Calculated properties

Within r2SCAN+rVV10, CuAuO(SeO$_3$) (P2$_1$/c) is found to have a volume of the unit cell (56 atoms) of 760.5 Å³.